r²SCAN predicts that YNi4Pt (space group Cmmm, No. 65) has a plasma frequency of 4.33 eV, a Fermi velocity vF (rms) of 3.81 ×10⁵ m/s, a λ × ρ0 of 11.4 ×10⁻¹⁶ Ω m², a minimum plasma frequency of 4.16 eV, a ħω_p (max) of 4.63 eV and a product of resistivity and electron mean free path along the most favourable axis of 9.49 ×10⁻¹⁶ Ω m².
r²SCAN predicts that Mg2Rh2As (space group P4/mbm, No. 127) has a plasma frequency of 4.45 eV, a Fermi velocity vF (rms) of 5.35 ×10⁵ m/s, a λ × ρ0 of 13.9 ×10⁻¹⁶ Ω m², a minimum plasma frequency of 4.00 eV, a ħω_p (max) of 5.25 eV and a product of resistivity and electron mean free path along the most favourable axis of 11.3 ×10⁻¹⁶ Ω m².
r²SCAN predicts that ScIrCuAl (space group F-43m) has a plasma frequency of 5.66 eV, a Fermi velocity vF (rms) of 5.79 ×10⁵ m/s and a λ × ρ0 of 9.61 ×10⁻¹⁶ Ω m².
r²SCAN+rVV10 predicts that ordered LaSe0.75S0.25 (space group Cmmm, No. 65) has a plasma frequency of 3.83 eV, a Fermi velocity vF (rms) of 5.16 ×10⁵ m/s, a λ × ρ0 of 18.8 ×10⁻¹⁶ Ω m², a minimum plasma frequency of 3.34 eV, a ħω_p (max) of 4.25 eV and a product of resistivity and electron mean free path along the most favourable axis of 16.1 ×10⁻¹⁶ Ω m².
r²SCAN predicts that Zr4C2Bi (space group R-3m, No. 166) has a plasma frequency of 3.98 eV, a Fermi velocity vF (rms) of 5.03 ×10⁵ m/s, a λ × ρ0 of 17.5 ×10⁻¹⁶ Ω m², a minimum plasma frequency of 2.08 eV, a ħω_p (max) of 4.65 eV and a product of resistivity and electron mean free path along the most favourable axis of 13.6 ×10⁻¹⁶ Ω m².
r²SCAN predicts that FeRuIr3 (space group C2/m, No. 12) has a plasma frequency of 4.03 eV, a Fermi velocity vF (rms) of 3.29 ×10⁵ m/s, a λ × ρ0 of 10.8 ×10⁻¹⁶ Ω m², a minimum plasma frequency of 2.41 eV, a ħω_p (max) of 5.81 eV and a product of resistivity and electron mean free path along the most favourable axis of 5.69 ×10⁻¹⁶ Ω m².
r²SCAN gives CoPdSb4 (space group P2/m) a plasma frequency of 3.64 eV, a Fermi velocity vF (rms) of 6.62 ×10⁵ m/s, a λ × ρ0 of 25.9 ×10⁻¹⁶ Ω m², a minimum plasma frequency of 2.59 eV, a ħω_p (max) of 4.64 eV and a product of resistivity and electron mean free path along the most favourable axis of 16.3 ×10⁻¹⁶ Ω m².
r²SCAN predicts that La12Ni5In (space group Immm, No. 71) has a plasma frequency of 2.00 eV, a Fermi velocity vF (rms) of 2.28 ×10⁵ m/s, a λ × ρ0 of 30.1 ×10⁻¹⁶ Ω m², a minimum plasma frequency of 1.93 eV, a ħω_p (max) of 2.10 eV and a product of resistivity and electron mean free path along the most favourable axis of 27.0 ×10⁻¹⁶ Ω m².
r²SCAN+rVV10 predicts that AuGeBi (space group C2) has a plasma frequency of 2.32 eV, a Fermi velocity vF (rms) of 6.33 ×10⁵ m/s, a λ × ρ0 of 62.7 ×10⁻¹⁶ Ω m², a minimum plasma frequency of 0.95 eV, a ħω_p (max) of 3.15 eV and a product of resistivity and electron mean free path along the most favourable axis of 37.3 ×10⁻¹⁶ Ω m².
r²SCAN gives MnPt2Ag (space group P4/mmm, No. 123) a plasma frequency of 4.87 eV, a Fermi velocity vF (rms) of 6.00 ×10⁵ m/s, a λ × ρ0 of 13.3 ×10⁻¹⁶ Ω m², a minimum plasma frequency of 4.10 eV, a ħω_p (max) of 5.22 eV and a product of resistivity and electron mean free path along the most favourable axis of 11.7 ×10⁻¹⁶ Ω m².
r²SCAN gives Pt2CuZn5 (space group I4/mmm) a plasma frequency of 7.73 eV, a Fermi velocity vF (rms) of 10.3 ×10⁵ m/s, a λ × ρ0 of 8.72 ×10⁻¹⁶ Ω m², a minimum plasma frequency of 6.97 eV, a ħω_p (max) of 8.09 eV and a product of resistivity and electron mean free path along the most favourable axis of 7.99 ×10⁻¹⁶ Ω m².
r²SCAN gives Zr3Fe3GaGe2 (space group P-62m) a plasma frequency of 1.97 eV, a Fermi velocity vF (rms) of 1.92 ×10⁵ m/s, a λ × ρ0 of 26.1 ×10⁻¹⁶ Ω m², a minimum plasma frequency of 1.86 eV, a ħω_p (max) of 2.17 eV and a product of resistivity and electron mean free path along the most favourable axis of 21.2 ×10⁻¹⁶ Ω m².
r²SCAN gives YbZnSn (space group P63mc) a plasma frequency of 2.29 eV, a Fermi velocity vF (rms) of 4.06 ×10⁵ m/s, a λ × ρ0 of 40.8 ×10⁻¹⁶ Ω m², a minimum plasma frequency of 1.56 eV, a ħω_p (max) of 2.58 eV and a product of resistivity and electron mean free path along the most favourable axis of 33.3 ×10⁻¹⁶ Ω m².
r²SCAN predicts that Zr4NbNi5Sn5 (space group R3m) has a plasma frequency of 1.68 eV, a Fermi velocity vF (rms) of 2.71 ×10⁵ m/s, a λ × ρ0 of 47.5 ×10⁻¹⁶ Ω m², a minimum plasma frequency of 0.97 eV, a ħω_p (max) of 1.95 eV and a product of resistivity and electron mean free path along the most favourable axis of 35.8 ×10⁻¹⁶ Ω m².
r²SCAN predicts that Y6AsSe5 (space group C2/m) has a plasma frequency of 4.39 eV, a Fermi velocity vF (rms) of 6.47 ×10⁵ m/s, a λ × ρ0 of 17.6 ×10⁻¹⁶ Ω m², a minimum plasma frequency of 3.97 eV, a ħω_p (max) of 4.69 eV and a product of resistivity and electron mean free path along the most favourable axis of 15.8 ×10⁻¹⁶ Ω m².
r²SCAN predicts that Ag5Zn2Al2 (space group P-1, No. 2) has a plasma frequency of 6.64 eV, a Fermi velocity vF (rms) of 10.8 ×10⁵ m/s, a λ × ρ0 of 12.5 ×10⁻¹⁶ Ω m², a minimum plasma frequency of 6.36 eV, a ħω_p (max) of 6.91 eV and a product of resistivity and electron mean free path along the most favourable axis of 11.8 ×10⁻¹⁶ Ω m².
r²SCAN predicts that La2Ni5Pt5 (space group Pmmm, No. 47) has a plasma frequency of 3.94 eV, a Fermi velocity vF (rms) of 3.87 ×10⁵ m/s, a λ × ρ0 of 14.2 ×10⁻¹⁶ Ω m², a minimum plasma frequency of 3.21 eV, a ħω_p (max) of 4.81 eV and a product of resistivity and electron mean free path along the most favourable axis of 9.85 ×10⁻¹⁶ Ω m².
r²SCAN predicts that Mg2TiIr2 (space group Cmmm, No. 65) has a plasma frequency of 4.28 eV, a Fermi velocity vF (rms) of 6.27 ×10⁵ m/s, a λ × ρ0 of 17.9 ×10⁻¹⁶ Ω m², a minimum plasma frequency of 3.14 eV, a ħω_p (max) of 5.80 eV and a product of resistivity and electron mean free path along the most favourable axis of 10.6 ×10⁻¹⁶ Ω m².
r²SCAN predicts that Ba6NiPtAu2 (space group R3, No. 146) has a plasma frequency of 1.63 eV, a Fermi velocity vF (rms) of 3.05 ×10⁵ m/s, a λ × ρ0 of 60.8 ×10⁻¹⁶ Ω m², a minimum plasma frequency of 1.57 eV, a ħω_p (max) of 1.73 eV and a product of resistivity and electron mean free path along the most favourable axis of 55.9 ×10⁻¹⁶ Ω m².
r²SCAN predicts that V6Mo5Ni (space group Immm) has a plasma frequency of 4.22 eV, a Fermi velocity vF (rms) of 4.21 ×10⁵ m/s, a λ × ρ0 of 12.7 ×10⁻¹⁶ Ω m², a minimum plasma frequency of 3.93 eV, a ħω_p (max) of 4.68 eV and a product of resistivity and electron mean free path along the most favourable axis of 11.1 ×10⁻¹⁶ Ω m².
r²SCAN+rVV10 predicts that CaSn2Sb (space group P4/mmm, No. 123) has a plasma frequency of 7.13 eV, a Fermi velocity vF (rms) of 10.5 ×10⁵ m/s, a λ × ρ0 of 11.0 ×10⁻¹⁶ Ω m², a minimum plasma frequency of 6.36 eV, a ħω_p (max) of 8.46 eV and a product of resistivity and electron mean free path along the most favourable axis of 8.07 ×10⁻¹⁶ Ω m².
r²SCAN gives SrPdAu4In (space group I-4m2, No. 119) a plasma frequency of 4.21 eV, a Fermi velocity vF (rms) of 5.59 ×10⁵ m/s, a λ × ρ0 of 17.4 ×10⁻¹⁶ Ω m², a minimum plasma frequency of 3.65 eV, a ħω_p (max) of 4.46 eV and a product of resistivity and electron mean free path along the most favourable axis of 16.1 ×10⁻¹⁶ Ω m².
r²SCAN gives Nb4Pd4Pt3 (space group C2/m, No. 12) a plasma frequency of 4.78 eV, a Fermi velocity vF (rms) of 5.03 ×10⁵ m/s, a λ × ρ0 of 11.4 ×10⁻¹⁶ Ω m², a minimum plasma frequency of 2.12 eV, a ħω_p (max) of 6.90 eV and a product of resistivity and electron mean free path along the most favourable axis of 5.70 ×10⁻¹⁶ Ω m².
r²SCAN+rVV10 predicts that CaLaTe2 (space group P4/mmm, No. 123) has a plasma frequency of 3.82 eV, a Fermi velocity vF (rms) of 7.11 ×10⁵ m/s, a λ × ρ0 of 24.3 ×10⁻¹⁶ Ω m², a minimum plasma frequency of 3.76 eV, a ħω_p (max) of 3.85 eV and a product of resistivity and electron mean free path along the most favourable axis of 23.9 ×10⁻¹⁶ Ω m².